First-principles data

1. tetragonal Sc<sub>4</sub>Te<sub>4</sub>Se [I4/m]: DFT (r2SCAN) total spin moment 0.00 μB/formula unit
2. cubic NaBa<sub>2</sub>BrO<sub>6</sub> [Fm-3m]: DFT (r2SCAN) total spin moment 0.00 μB/formula unit
3. orthorhombic Fe<sub>2</sub>Co<sub>3</sub>Au<sub>3</sub> [Pmmm]: DFT-PBEsol (remark: another spin order may be lower) total spin moment 10.99 μB/formula unit
4. B2 ZnGd: DFT (LDA) total spin moment 7.33 μB/formula unit
5. cubic ZnCdCr<sub>4</sub>S<sub>8</sub> [F-43m]: DFT-PBE total spin moment 12.00 μB/formula unit
6. monoclinic I<sub>2</sub>O<sub>5</sub> [P2<sub>1</sub>]: r2SCAN+D4 total spin moment 0.00 μB/formula unit
7. tetragonal MgMn<sub>2</sub>N<sub>2</sub> [P4<sub>2</sub>/nmc]: DFT (r2SCAN) total spin moment 0.00 μB/formula unit
8. cubic NaPdTl<sub>2</sub> [Fm-3m]: DFT (r2SCAN) total spin moment 0.00 μB/formula unit